Calculated properties

Crystal  Symmetry  Theory  Calculated excess of the least direct gap over the band gap by G0W0 with spin-orbit coupling [eV]
rhombohedral HgMgO₂  R3̄m, #166  G0W0 from r2SCAN (with r2SCAN's spin-orbit coupling added)  0.55